DFT results

monoclinic Bi3SbTe6 (space group No. 11)
functional: r²SCAN and r²SCAN+rVV10
static dielectric constant: 59.1

tetragonal ordered Mg0.4Cd0.2Zn0.4Se (space group No. 119)
functional: PBEsol
static dielectric constant: 9.2

tetragonal YLuPAsO8 (space group No. 119), keeping the YLuVAsO8 lattice
functional: r2SCAN
static dielectric constant: 10.9

wolframite-type MnMoO4 (space group P2/c)
functional: RPBE
static dielectric constant: 24.0
experimental value: MnMoO4 (C2/m): static permittivity = 8.5 (ceramic, microwave frequency)